Simulation summary

compound  symmetry  theory  result
PtRh2Cd  Cmmm  r2SCAN+SOC  unit-cell volume (8 atoms) 122.0 Å³
cubic Li2TlAs  Fm-3m, #225  r2SCAN+D3(BJ)  unit-cell volume (Z = 4) 293.9 Å³; volume per atom 18.37 Å³
CrMoFe2As4  Pm  PET-OMat-S (machine-learned potential)  unit-cell volume (8 atoms) 119.8 Å³; volume per atom 14.98 Å³
rhombohedral In3Al4AsBi6  R3m, #160  DFT (r2SCAN)  unit-cell volume (hexagonal axes) 1403 Å³; number of atoms in the cell 42; volume per atom 33.41 Å³
rhombohedral ScBi2AlO6  R3, #146  PET-OMat-S (machine-learned potential)  unit-cell volume (hexagonal axes) 381.2 Å³; number of atoms in the cell 30
tetragonal WCo3In2  P4/mmm, #123  DFT-PBEsol  unit-cell volume 83.44 Å³; number of formula units Z 1
trigonal LiMgCo3Sn3  P-3m1, #164  DFT (r2SCAN)  unit-cell volume 280.5 Å³; number of atoms in the cell 16
orthorhombic TiRu6Si5  Cmmm, #65  PET-OMat-S (machine-learned potential)  unit-cell volume 309.6 Å³; number of formula units Z 2; volume per atom 12.90 Å³
Ca2InGaN2  P4mm  SevenNet-0 (machine-learned potential)  unit-cell volume 105.1 Å³; number of formula units Z 1
tetragonal VIr5  P4/mmm, #123  TM  unit-cell volume (6 atoms) 83.49 Å³
orthorhombic Ag2PbGeTe4  Ama2, #40  DFT (r2SCAN)  unit-cell volume 1016 Å³; number of atoms in the cell 32; volume per atom 31.74 Å³
orthorhombic MgSiB4  Pmmm, #47  MACE-MPA-0 (machine-learned potential)  unit-cell volume 53.60 Å³; number of atoms in the cell 6